DFT results

Within r²SCAN+rVV10, trigonal Ba$_{3}$Te$_{2}$Se (P-3m1, No. 164) (at 600 K) is found to have a lattice thermal conductivity (a) of 2.2 W/(m K), a lattice thermal conductivity (b) of 2.2 W/(m K) and a lattice thermal conductivity (c) of 2.5 W/(m K).

PdSiS3 (C2/m) (at 600 K) was studied in r²SCAN+rVV10, where its lattice thermal conductivity equals 8.2 W/(m K), its isotopically pure lattice thermal conductivity equals 8.3 W/(m K), its lattice thermal conductivity in 100 nm grains equals 6.0 W/(m K), its lattice thermal diffusivity equals 4.3 mm²/s, its isochoric heat capacity equals 1.91 MJ/(m³ K) and its heat capacity weighted anharmonic linewidth percent of frequency equals 1.6.

Within r²SCAN+rVV10, orthorhombic SiP$_{2}$ (Pbam, No. 55) (at 600 K) is found to have a lattice thermal conductivity (a) of 5.5 W/(m K), a lattice thermal conductivity (b) of 1.1 W/(m K) and a lattice thermal conductivity (c) of 40 W/(m K).

orthorhombic La$_{3}$SbN$_{2}$ (Pmmn, No. 59) (at 300 K) was studied in DFT-r2SCAN, where its lattice thermal conductivity equals 3.3 W/(m K), its isotopically pure lattice thermal conductivity equals 3.3 W/(m K), its lattice thermal conductivity in 100 nm grains equals 2.7 W/(m K), its lattice thermal diffusivity equals 2.1 mm²/s, its isochoric heat capacity equals 1.53 MJ/(m³ K) and its heat capacity weighted anharmonic linewidth percent of frequency equals 2.0.

monoclinic Mn$_{2}$HfTe$_{4}$ (C2/m, No. 12) (at 600 K) was studied in r²SCAN+rVV10, where its lattice thermal conductivity equals 0.78 W/(m K), its isotopically pure lattice thermal conductivity equals 0.78 W/(m K), its lattice thermal conductivity in 100 nm grains equals 0.69 W/(m K), its lattice thermal diffusivity equals 0.51 mm²/s, its isochoric heat capacity equals 1.53 MJ/(m³ K) and its heat capacity weighted anharmonic linewidth percent of frequency equals 6.6.

Within DFT-r2SCAN, monoclinic NaBaBO$_{3}$ (C2/m, No. 12) (at 300 K) is found to have a lattice thermal conductivity (b) of 1.9 W/(m K).

Within DFT-r2SCAN, orthorhombic Cu$_{2}$HgGeSe$_{2}$S$_{2}$ (Fmm2, No. 42) (at 300 K) is found to have a lattice thermal conductivity of 1.4 W/(m K), an isotopically pure lattice thermal conductivity of 1.4 W/(m K), a lattice thermal conductivity in 100 nm grains of 0.94 W/(m K), a lattice thermal diffusivity of 0.78 mm²/s, an isochoric heat capacity of 1.80 MJ/(m³ K) and a heat capacity weighted anharmonic linewidth percent of frequency of 4.1.

Within DFT-r2SCAN, monoclinic LaInO$_{3}$ (P2$_{1}$/m, No. 11) (at 600 K) is found to have a lattice thermal conductivity of 3.2 W/(m K), an isotopically pure lattice thermal conductivity of 3.2 W/(m K), a lattice thermal conductivity in 100 nm grains of 2.4 W/(m K), a lattice thermal diffusivity of 1.3 mm²/s, an isochoric heat capacity of 2.41 MJ/(m³ K) and a heat capacity weighted anharmonic linewidth percent of frequency of 6.1.

Within DFT-r2SCAN, orthorhombic Li$_{2}$Ga$_{2}$GeS$_{6}$ (Fdd2, No. 43) (at 300 K) is found to have a lattice thermal conductivity (a) of 1.5 W/(m K), a lattice thermal conductivity (b) of 1.2 W/(m K) and a lattice thermal conductivity (c) of 1.0 W/(m K).

Within DFT-r2SCAN, Sr3Al3TaSi2O14 (P321) (at 600 K) is found to have a lattice thermal conductivity (a) of 1.6 W/(m K), a lattice thermal conductivity (b) of 1.6 W/(m K) and a lattice thermal conductivity (c) of 2.0 W/(m K).

Within DFT-r2SCAN, monoclinic AgCu$_{2}$F$_{6}$ (C2/m, No. 12) (at 300 K) is found to have a lattice thermal conductivity of 2.3 W/(m K), an isotopically pure lattice thermal conductivity of 2.3 W/(m K), a lattice thermal conductivity in 100 nm grains of 2.0 W/(m K), a lattice thermal diffusivity of 0.79 mm²/s, an isochoric heat capacity of 2.86 MJ/(m³ K) and a heat capacity weighted anharmonic linewidth percent of frequency of 6.4.

Within DFT-r2SCAN, delta′-SrSiO$_{3}$ (P2$_{1}$/c, No. 14) (at 300 K) is found to have a lattice thermal conductivity of 2.2 W/(m K), an isotopically pure lattice thermal conductivity of 2.2 W/(m K), a lattice thermal conductivity in 100 nm grains of 1.8 W/(m K), a lattice thermal diffusivity of 1.0 mm²/s, an isochoric heat capacity of 2.13 MJ/(m³ K) and a heat capacity weighted anharmonic linewidth percent of frequency of 2.3.

orthorhombic GeRuS (Pmn2$_{1}$, No. 31) (at 600 K) was studied in DFT-r2SCAN, where its lattice thermal conductivity equals 9.6 W/(m K), its isotopically pure lattice thermal conductivity equals 10 W/(m K), its lattice thermal conductivity in 100 nm grains equals 6.8 W/(m K), its lattice thermal diffusivity equals 3.8 mm²/s, its isochoric heat capacity equals 2.52 MJ/(m³ K) and its heat capacity weighted anharmonic linewidth percent of frequency equals 1.0.

orthorhombic MgB$_{2}$C$_{2}$ (Cmce, No. 64) (at 600 K) was studied in DFT-r2SCAN, where its lattice thermal conductivity equals 18 W/(m K), its isotopically pure lattice thermal conductivity equals 20 W/(m K), its lattice thermal conductivity in 100 nm grains equals 16 W/(m K), its lattice thermal diffusivity equals 5.3 mm²/s, its isochoric heat capacity equals 3.45 MJ/(m³ K) and its heat capacity weighted anharmonic linewidth percent of frequency equals 1.5.

yttrium aluminium monoclinic (Y$_{4}$Al$_{2}$O$_{9}$) (at 600 K) was studied in DFT-r2SCAN, where its lattice thermal conductivity equals 2.0 W/(m K), its isotopically pure lattice thermal conductivity equals 2.0 W/(m K), its lattice thermal conductivity in 100 nm grains equals 1.7 W/(m K), its lattice thermal diffusivity equals 0.72 mm²/s, its isochoric heat capacity equals 2.82 MJ/(m³ K) and its heat capacity weighted anharmonic linewidth percent of frequency equals 6.0.

Within DFT-r2SCAN, double perovskite Nd$_{2}$MgTiO$_{6}$ (at 600 K) is found to have a lattice thermal conductivity of 3.0 W/(m K), an isotopically pure lattice thermal conductivity of 3.0 W/(m K), a lattice thermal conductivity in 100 nm grains of 2.3 W/(m K), a lattice thermal diffusivity of 0.92 mm²/s, an isochoric heat capacity of 3.24 MJ/(m³ K) and a heat capacity weighted anharmonic linewidth percent of frequency of 5.7.